DFT results

Task: estimate the AM05 result for SrCa<sub>2</sub>PbTe<sub>2</sub>Se<sub>2</sub> (space group P2/m).
Answer: conventional cell volume (Z = 1) 246.2 Å³

Task: estimate the BLYP result for SnSi6C (space group P-42m).
Answer: conventional cell volume 159.1 Å³, number of atoms in the cell 8 and volume per atom 19.89 Å³

Q: What does optB86b-vdW give for BaAg<sub>2</sub>SnS<sub>4</sub> (space group I222)?
A: The conventional cell volume (16 atoms) is 396.8 Å³.

Task: estimate the PET-OMat-S (machine-learned potential) result for CuPt-type InGaAs<sub>2</sub>.
Answer: conventional cell volume (hexagonal axes) 321.4 Å³ and number of formula units Z 3

Q: What does MACE-MPA-0 (machine-learned potential) give for alpha-PbO2-type stannic oxide?
A: The conventional cell volume (12 atoms) is 147.4 Å³ and the volume per atom is 12.29 Å³.

Q: What does r2SCAN+rVV10 give for La2Ni2Se5 (space group P4/mmm)?
A: The conventional cell volume is 191.7 Å³ and the number of formula units Z is 1.

Task: estimate the r2SCAN+rVV10 result for ZrAs<sub>2</sub>Se (space group P4mm).
Answer: conventional cell volume (4 atoms) 90.80 Å³ and volume per atom 22.70 Å³

Q: What does DFT-LDA give for tungsten disulphide (space group P6<sub>3</sub>/mmc)?
A: The conventional cell volume is 102.6 Å³ and the number of formula units Z is 2.

Q: What does GGA-PBEsol give for HgBe3Se3Te (space group P3m1)?
A: The conventional cell volume (Z = 1) is 166.7 Å³.

Task: estimate the r²SCAN result for NbNiAl (space group Cmcm).
Answer: conventional cell volume 337.0 Å³ and number of formula units Z 8

Q: What does r²SCAN give for ZrCr2Al20 (space group Fd-3m)?
A: The conventional cell volume (Z = 8) is 2889 Å³.

Task: estimate the CHGNet 0.3.0 (machine-learned potential) result for WNbO4 (space group Pmmm) (remark: doubtful: it relaxed to a cell whose proportions differ from the given one's by over 8%).
Answer: conventional cell volume 149.7 Å³ and number of atoms in the cell 12

Q: What does rev-vdW-DF2 give for PNO2F6 (space group C2/m)?
A: The conventional cell volume (20 atoms) is 235.2 Å³ and the volume per atom is 11.76 Å³.

Q: What does LAK give for ordered ZnS<sub>0.75</sub>Se<sub>0.25</sub> (space group I4/mmm)?
A: The conventional cell volume is 281.6 Å³, the number of atoms in the cell is 16 and the volume per atom is 17.60 Å³.

Q: What does rev-vdW-DF2 give for Hf<sub>2</sub>VNbSi<sub>4</sub> (space group Pmmm)?
A: The conventional cell volume (8 atoms) is 128.0 Å³.

Task: estimate the r²SCAN result for CsReF6 (space group P-1).
Answer: conventional cell volume 143.4 Å³ and number of formula units Z 1

Task: estimate the GGA-PBE result for YAuAs2 (space group P4/nmm).
Answer: conventional cell volume (8 atoms) 164.6 Å³ and volume per atom 20.58 Å³

Task: estimate the r²SCAN result for BaTiS3 (space group Cmc21).
Answer: conventional cell volume (40 atoms) 931.2 Å³

Q: What does r2SCAN+rVV10 give for RbNaTa<sub>2</sub>O<sub>6</sub> (space group Amm2)?
A: The conventional cell volume is 252.9 Å³ and the number of atoms in the cell is 20.

Q: What does MACE-MPA-0 (machine-learned potential) give for Mn<sub>2</sub>Fe<sub>2</sub>PdCo (space group P2/m)?
A: The conventional cell volume (Z = 1) is 73.80 Å³.

Task: estimate the PET-OMat-S (machine-learned potential) result for tellurium (space group Pm-3m).
Answer: conventional cell volume (1 atom) 32.87 Å³

Q: What does r²SCAN give for wurtzite boron monophosphide?
A: The conventional cell volume (Z = 2) is 46.72 Å³.

Q: What does DFT-LDA give for NaAuS (space group P63/mmc)?
A: The conventional cell volume (Z = 2) is 117.9 Å³.

Q: What does GGA-PBEsol give for CuAgGeS<sub>3</sub> (space group P1)?
A: The conventional cell volume (12 atoms) is 237.0 Å³.